Calculated properties

Zr3Ga2 in P4/mbm, #127 by DFT (PBEsol) -> volume of the conventional unit cell 193.8 Å³, number of atoms in the cell 10
EuGe2-type BaSi2 by PET-OMAD-S (machine-learned potential) -> volume of the conventional unit cell (3 atoms) 73.73 Å³, volume per atom 24.58 Å³